AgYSr2Se4 [P2/m, monoclinic] was studied in DD-PBE0, where its calculated band gap equals 1.8 eV.
The Na_{Ga} defect in GaNa3K6Sb4 [P63/mmc, hexagonal] was studied in r2SCAN+rVV10 with HSE06 band edges, where its zero phonon line (electron capture at charge 0) equals 0.88 eV, its relaxation energy (electron capture at charge 0) equals 0.22 eV, its mean phonon energy (electron capture at charge 0) equals 18 meV, its lower bound on the Huang Rhys factor (electron capture at charge 0) equals 12.0, its classical barrier to nonradiative capture (electron capture at charge 0) equals 0.50 eV and its emission peak if radiative (electron capture at charge 0) equals 0.66 eV.
RbBaN3H6 [C2/c, monoclinic] was studied in r²SCAN, where its field gradient Vzz (Rb) equals 3.48 ×10²¹ V/m², its field gradient's asymmetry (Rb) equals 0.56, its quadrupole coupling size (Rb) equals 11.2 MHz, its highest NQR line (Rb) equals 5.91 MHz, its field gradient Vzz (Ba) equals 13.2 ×10²¹ V/m² and its field gradient's asymmetry (Ba) equals 0.86.
Within r²SCAN, Ru5MgSi4 [P4/mmm, tetragonal] is found to have a formation energy of -0.6 eV per atom.
Within WC, ordered MgS0.25Se0.5Te0.25 [Ama2, orthorhombic] (remark: doubtful: it includes the strain energy of another functional's geometry) is found to have an energy relative to the I-42m order of 12.86 meV/atom.
Within HSE, Ba9Nb2OCN10 [P-1, triclinic] is found to have a calculated least direct gap of 2.79 eV and a calculated band gap with spin-orbit coupling of 2.74 eV.
Within r2SCAN+rVV10, BaGeF6(01-12) (R-3m) with a BaNbO3(110) (Pm-3m) overlayer is found to have a shortest distance across of 2.28 Å and an interface dipole of 0.197 eV.
Within HSE, O 1s in Gd2BaO4 [Pnma, orthorhombic] is found to have a binding energy from the valence band top of 525.89 eV.
Within r2SCAN+rVV10, MgAgBi [F-43m] is found to have a volume of 24 Å³ per atom.
Zn2SnTl2Te4 [C2/m, monoclinic] (same cell size and shape as Cs2SnZn2Te4) was studied in GGA-PBEsol (remark: without LO-TO splitting), where its highest zone-center phonon frequency equals 170 cm⁻¹.
ZnTlKBr4 [P21/m, monoclinic] was studied in HSE, where its calculated least direct gap equals 4.87 eV, its calculated band gap with spin-orbit coupling equals 4.50 eV and its calculated least direct gap with spin-orbit coupling equals 4.55 eV.
Within r2SCAN+SOC, Al2ZrSr3O9 [P-3m1, trigonal] is found to have a density of states within about 0.4 eV of the Fermi level of 0.541 states/eV per atom.
In3Al3P2Sb4 [P3m1] was studied in MACE-MPA-0 (machine-learned potential), where its lowest optical phonon at the zone centre (negative if imaginary) equals 29.02 cm⁻¹.
Within r²SCAN, Tl3Cu3V2S8 [C2] is found to have an energy above hull of 0.0 meV/atom, a cohesive energy of 3.92 eV/atom, a density of 5.14 g/cm³ and a formation energy with spin-orbit coupling of -0.708 eV/atom.
ordered Rb0.5Li0.5PrS2 [Cmcm, orthorhombic] was studied in r2SCAN+rVV10, where its distance to the next valence band equals 0.00 eV.
La6Ru2RhPt [R3] was studied in r²SCAN, where its states at the Fermi level equals 0.51 per eV per atom.
ordered Cs2SiAs0.5P1.5 [Cm, monoclinic] was studied in r2SCAN+D4, where its mean electron effective mass equals 0.57 electron masses.
PuCdLi2Cl8 [P2/m, monoclinic] was studied in r2SCAN+U, where its electrons per atom (filled shells, Cd 4d) equals 10, its band centre from the valence band top (filled shells, Cd 4d) equals -6.61 eV, its electrons per atom (filled shells, Pu 6d) equals 2.2, its electrons per atom (filled shells, Pu 5f) equals 4.8, its band centre from the valence band top (filled shells, Pu 5f) equals -1.83 eV and its electrons per atom (filled shells, Cl 3p) equals 5.5.
Fm-3m Al(111) on P-3m1 Ba5Nb4O15(0001) was studied in r2SCAN+rVV10 with HSE06 band edges (remark: this method failed a lab check: a barrier's change between two metals on one substrate), where its electron barrier equals 0.508 eV and its hole barrier equals 3.59 eV.
AlGa4Zn3Ca2 [P-4m2, tetragonal] was studied in r²SCAN, where its electrons per atom (filled shells, Zn 3d) equals 9.9, its band centre from the Fermi level (filled shells, Zn 3d) equals -7.60 eV, its electrons per atom (filled shells, Ga 4s) equals 1.3, its band centre from the Fermi level (filled shells, Ga 4s) equals -6.43 eV, its electrons per atom (filled shells, Ga 4p) equals 3.0 and its band centre from the Fermi level (filled shells, Ga 4p) equals -2.78 eV.
ZnAl2S4(100) (Fd-3m) with a KCl(100) (Fm-3m) overlayer was studied in r2SCAN+rVV10, where its work of separation equals 0.186 J/m², its shortest distance across equals 2.32 Å and its interface dipole equals -1.37 eV.
RuAg3O4 [P4122, tetragonal] was studied in r²SCAN, where its net magnetic moment equals 0.0 μB per atom.
Zn23Er6Ge [Fm-3m, cubic] was studied in r²SCAN, where its interband ε2 (0.5 eV) equals 102, its interband ε2 (0.75 eV) equals 69, its interband ε2 (1 eV) equals 42, its interband ε2 (1.25 eV) equals 36, its interband ε2 (1.5 eV) equals 27 and its interband ε2 (2 eV) equals 25.
Co3NiPt2 [C2/m, monoclinic] was studied in rVV10, where its calculated band gap equals 0.0 eV.
Within optB88-vdW, tungsten triselenide (WSe3) [P4/mbm, tetragonal] (remark: doubtful: it includes the strain energy of another functional's geometry) is found to have a formation energy of 0.0 eV per atom.
Within r2SCAN+rVV10, C18H26N2O20Yb2 [P-1, triclinic] is found to have an elastic constant (C24) of -2.0 GPa, an elastic constant (C25) of -0.4 GPa, an elastic constant (C26) of 4.3 GPa, an elastic constant (C34) of -11.2 GPa, an elastic constant (C35) of 14.1 GPa and an elastic constant (C36) of -1.2 GPa.
Within r²SCAN, PdPt2Al2 [P4/mbm] is found to have a colour CIELAB (L*) of 76, a colour CIELAB (a*) of 7, a colour CIELAB (b*) of 4 and a colour CIELAB (C*) of 8.
Within r²SCAN, NiAg2Sr2O2Se2 [I4/mmm, tetragonal] is found to have a bulk over shear modulus of 1.85, a longitudinal sound speed of 4.47 km/s, a transverse sound speed of 2.51 km/s, a mean sound speed of 2.79 km/s, a Debye temperature of 316 K and a minimum lattice thermal conductivity of 0.77 W/(m K).
Zn3MnFe8O16 [P-4m2] was studied in r2SCAN+U, where its formation energy equals -1.7 eV per atom.
Mn4FrO8 [C2/m, monoclinic] was studied in r2SCAN+U, where its formation energy equals -1.9 eV per atom.
Sc8PdAu2 [C2/m] was studied in r²SCAN, where its nearest neighbours (Sc–Au) equals 2.70 Å and its nearest neighbours (Sc–Pd) equals 2.73 Å.
ZnAgCa [Imm2, orthorhombic] was studied in r²SCAN, where its mean Bader charge (Ca) equals 1.38 e, its mean Bader charge (Ag) equals -0.94 e and its mean Bader charge (Zn) equals -0.44 e.